Calculated properties

According to Boltzmann equation in the hybrid HSE06, double perovskite barium nickel tungstate (remark: without scattering by spins) has a κ$_{ph}$ anisotropy ratio (max/min, 300 K, HSE06-BTE) of 1.00, a κ$_L$ along the lowest-κ$_L$ direction (HSE06, 300 K) of 5.59 W/mK and an average lattice thermal conductivity at room temperature from the Boltzmann transport equation (HSE06) of 5.59 W/mK.
According to Boltzmann equation in the hybrid HSE06, Ti$_2$MnZnO$_6$ (space group R3) (remark: without scattering by spins) has a κ$_{ph}$ anisotropy ratio (max/min, 300 K, HSE06-BTE) of 1.28, a κ$_L$ along the lowest-κ$_L$ direction (HSE06, 300 K) of 4.42 W/mK and an average lattice thermal conductivity at room temperature from the Boltzmann transport equation (HSE06) of 5.24 W/mK.
According to Boltzmann equation in the hybrid HSE06, vanadium(IV) oxyfluoride (space group Cc) (remark: without scattering by spins) has a κ$_{ph}$ anisotropy ratio (max/min, 300 K, HSE06-BTE) of 1.52, a κ$_L$ along the lowest-κ direction at room temperature (HSE06, BTE) of 5.05 W/mK and a Tr(κ$_{ph}$)/3 at room temperature at the HSE06 level of 6.4 W/mK.